Within DFT-LDA, IrCo$_{3}$Si$_{8}$ in No. 65 is found to have a cell volume of 309.1 Å³ and a number of formula units Z of 2.
WSTe in No. 160 was studied in optB88-vdW, where its unit cell volume (hexagonal axes) equals 199.5 Å³ and its number of formula units Z equals 3.
Within DFT-LDA, Cu (copper) is found to have a volume of the conventional unit cell (4 atoms) of 43.33 Å³.
Within r²SCAN, KBaSnNbO$_{6}$ in No. 216 is found to have a unit cell volume of 538.9 Å³, a number of formula units Z of 4 and a volume per atom of 13.47 Å³.
LuRu2GeSi in Fmm2 was studied in GGA-PBEsol, where its conventional cell volume (Z = 4) equals 328.1 Å³.
Within PET-OMAD-S (machine-learned potential), RuAl3 in Pmmn is found to have a conventional cell volume of 120.0 Å³ and a number of atoms in the cell of 8.
Within GGA-PBEsol, La$_{3}$ScO in No. 221 is found to have a unit-cell volume of 127.7 Å³ and a number of formula units Z of 1.
TaMo in No. 74 was studied in r²SCAN, where its unit cell volume (8 atoms) equals 133.6 Å³.
Within GGA-PBE, ordered In$_{0.25}$Ga$_{0.75}$As in No. 156 is found to have a conventional cell volume of 403.6 Å³ and a number of atoms in the cell of 16.
Within r²SCAN, La$_{2}$NSeF in No. 11 is found to have a unit-cell volume of 220.5 Å³ and a number of formula units Z of 2.
Within GGA-PBE, NbWCN in P3m1 is found to have a unit-cell volume of 43.26 Å³, a number of atoms in the cell of 4 and a volume per atom of 10.82 Å³.
PdPt$_{2}$ in No. 194 was studied in r²SCAN, where its cell volume V equals 91.02 Å³ and its number of atoms in the cell equals 6.
Within GFN1-xTB (tight binding), GeSn$_{11}$ in No. 157 is found to have a cell volume (Z = 1) of 398.9 Å³ and a volume per atom of 33.24 Å³.
Within PET-OMat-S+D3(BJ) (machine-learned potential), CH$_{3}$I in No. 14 (remark: doubtful: it relaxed to a cell whose proportions differ from the given one's by over 8%) is found to have a unit cell volume (Z = 4) of 323.9 Å³.
MgAu2S4 in I41/a was studied in GGA-PBEsol, where its unit cell volume equals 526.8 Å³ and its number of formula units Z equals 4.
LiNi$_{3}$O$_{4}$ in No. 221 was studied in r²SCAN+U, where its unit cell volume equals 68.96 Å³, its number of atoms in the cell equals 8 and its volume per atom equals 8.620 Å³.